Q: What does r2SCAN+SOC give for Cs3OsH7 (space group Fmm2, #42)?
A: The valence spin splitting is 0.00 meV and the conduction spin splitting is 0.00 meV.

Q: What does r2SCAN+SOC give for BaHg(SeO3)2 (space group R-3, #148)?
A: The valence spin splitting is 0.00 meV, the valence spin splitting coefficient α is 0.00 eV Å, the conduction spin splitting is 0.00 meV and the conduction spin splitting coefficient α is 0.00 eV Å.

Q: What does r2SCAN+SOC give for LiCuZrS3 (space group P2_1/m, #11)?
A: The valence spin splitting is 0.00 meV, the valence spin splitting coefficient α is 0.00 eV Å, the conduction spin splitting is 0.00 meV and the conduction spin splitting coefficient α is 0.00 eV Å.

Q: What does r2SCAN+SOC give for ordered Cs0.5Na0.5TlBr4 (space group I-4, #82)?
A: The valence spin splitting is 0.00 meV and the conduction spin splitting is 0.00 meV.

Q: What does r2SCAN+SOC give for K2C6O4Br2·2H2O (space group P2_1/c, #14)?
A: The valence spin splitting is 0.00 meV, the valence spin splitting coefficient α is 0.00 eV Å, the conduction spin splitting is 0.00 meV and the conduction spin splitting coefficient α is 0.00 eV Å.

Task: estimate the r2SCAN+SOC result for KPbPS4 (space group Pnma, #62).
Answer: valence spin splitting 0.00 meV, valence spin splitting coefficient α 0.00 eV Å, conduction spin splitting 0.00 meV and conduction spin splitting coefficient α 0.00 eV Å

Task: estimate the r2SCAN+SOC result for CaMgB14 (space group Imma, #74).
Answer: valence spin splitting 0.00 meV, valence spin splitting coefficient α 0.00 eV Å, conduction spin splitting 0.00 meV and conduction spin splitting coefficient α 0.00 eV Å

Task: estimate the r2SCAN+SOC result for Li3Cu3Ta2S8 (space group I222).
Answer: valence spin splitting 0.00 meV and conduction spin splitting 11 meV

Q: What does r2SCAN+SOC give for C7H18Br2N4OPdS (space group P-1, #2)?
A: The valence spin splitting is 0.00 meV, the valence spin splitting coefficient α is 0.00 eV Å, the conduction spin splitting is 0.00 meV and the conduction spin splitting coefficient α is 0.00 eV Å.

Task: estimate the r2SCAN+SOC result for huntite-type LuAl3(BO3)4.
Answer: valence spin splitting 0.00 meV and conduction spin splitting 2 meV

Q: What does r2SCAN+SOC give for CuIn5S8 (space group F-43m)?
A: The valence spin splitting is 12 meV and the conduction spin splitting is 0.00 meV.

Q: What does r2SCAN+SOC give for Rb2LiSbF6 (space group Fm-3m)?
A: The valence spin splitting is 0.00 meV, the valence spin splitting coefficient α is 0.00 eV Å, the conduction spin splitting is 0.00 meV and the conduction spin splitting coefficient α is 0.00 eV Å.

Q: What does r2SCAN+SOC give for C14H20N2NaO2P (space group Cc, #9)?
A: The valence spin splitting is 0.00 meV and the conduction spin splitting is 0.00 meV.

Q: What does r2SCAN+SOC give for Rb2BeTe2 (space group Ibam, #72)?
A: The valence spin splitting is 0.00 meV, the valence spin splitting coefficient α is 0.00 eV Å, the conduction spin splitting is 0.00 meV and the conduction spin splitting coefficient α is 0.00 eV Å.

Q: What does r2SCAN+SOC give for RbK3ZnSb2 (space group P6_3/mmc, #194)?
A: The valence spin splitting is 0.00 meV, the valence spin splitting coefficient α is 0.00 eV Å, the conduction spin splitting is 0.00 meV and the conduction spin splitting coefficient α is 0.00 eV Å.

Task: estimate the r2SCAN+SOC result for BaAu2SnSe4 (space group C222_1, #20).
Answer: valence spin splitting 0.00 meV, valence spin splitting coefficient α 0.12 eV Å, conduction spin splitting 0.00 meV and conduction spin splitting coefficient α 0.13 eV Å

Task: estimate the r2SCAN+SOC result for dithallium oxide (Tl2O) (space group R-3m, #166).
Answer: valence spin splitting 0.00 meV, valence spin splitting coefficient α 0.00 eV Å, conduction spin splitting 0.00 meV and conduction spin splitting coefficient α 0.00 eV Å

Q: What does r2SCAN+SOC give for CsHgBr3 (space group P3121)?
A: The valence spin splitting is 0.00 meV, the conduction spin splitting is 0.00 meV and the conduction spin splitting coefficient α is 0.06 eV Å.

Q: What does r2SCAN+SOC give for BaPtSeO6 (space group P312, #149)?
A: The valence spin splitting is 250 meV and the conduction spin splitting is 220 meV.

Q: What does r2SCAN+SOC give for polonium(II) sulfide (PoS) (space group P1, #1)?
A: The valence spin splitting is 110 meV, the conduction spin splitting is 110 meV and the conduction spin splitting coefficient α is 1.1 eV Å.

Q: What does r2SCAN+SOC give for ordered Cs0.5Li0.5LaSe2 (space group Cmcm, #63)?
A: The valence spin splitting is 0.00 meV, the valence spin splitting coefficient α is 0.00 eV Å, the conduction spin splitting is 0.00 meV and the conduction spin splitting coefficient α is 0.00 eV Å.

Task: estimate the r2SCAN+SOC result for ZnInRhO4 (space group Imma, #74).
Answer: valence spin splitting 0.00 meV, valence spin splitting coefficient α 0.00 eV Å, conduction spin splitting 0.00 meV and conduction spin splitting coefficient α 0.00 eV Å

Task: estimate the r2SCAN+SOC result for InNF (space group C2/m, #12).
Answer: valence spin splitting 0.00 meV, valence spin splitting coefficient α 0.00 eV Å, conduction spin splitting 0.00 meV and conduction spin splitting coefficient α 0.00 eV Å

Q: What does r2SCAN+SOC give for calcium metastannate (CaSnO3) (space group Imma, #74)?
A: The valence spin splitting is 0.00 meV, the valence spin splitting coefficient α is 0.00 eV Å, the conduction spin splitting is 0.00 meV and the conduction spin splitting coefficient α is 0.00 eV Å.

Task: estimate the r2SCAN+SOC result for FrK5F6 (space group C2/m, #12).
Answer: valence spin splitting 0.00 meV, valence spin splitting coefficient α 0.00 eV Å, conduction spin splitting 0.00 meV and conduction spin splitting coefficient α 0.00 eV Å

Task: estimate the r2SCAN+SOC result for Na2ScGaBr6 (space group R3).
Answer: valence spin splitting 0.00 meV, valence spin splitting coefficient α 0.09 eV Å and conduction spin splitting 2 meV

Q: What does r2SCAN+SOC give for C13H19BO3 (space group P-1)?
A: The valence spin splitting is 0.00 meV, the valence spin splitting coefficient α is 0.00 eV Å, the conduction spin splitting is 0.00 meV and the conduction spin splitting coefficient α is 0.00 eV Å.

Q: What does r2SCAN+SOC give for CdSiO3 (space group C2/c)?
A: The valence spin splitting is 0.00 meV, the valence spin splitting coefficient α is 0.00 eV Å, the conduction spin splitting is 0.00 meV and the conduction spin splitting coefficient α is 0.00 eV Å.

Task: estimate the r2SCAN+SOC result for TlSrInCl6 (space group P-31c, #163).
Answer: valence spin splitting 0.00 meV, valence spin splitting coefficient α 0.00 eV Å, conduction spin splitting 0.00 meV and conduction spin splitting coefficient α 0.00 eV Å

Task: estimate the r2SCAN+SOC result for SbTeCl (space group P63mc).
Answer: valence spin splitting 120 meV, valence spin splitting coefficient α 1.1 eV Å, conduction spin splitting 0.00 meV and conduction spin splitting coefficient α 0.15 eV Å

Task: estimate the r2SCAN+SOC result for K4CdAsP (space group R3m, #160).
Answer: valence spin splitting 0.00 meV and conduction spin splitting 0.00 meV

Q: What does r2SCAN+SOC give for LiBaZr2F11 (space group I4/m, #87)?
A: The valence spin splitting is 0.00 meV, the valence spin splitting coefficient α is 0.00 eV Å, the conduction spin splitting is 0.00 meV and the conduction spin splitting coefficient α is 0.00 eV Å.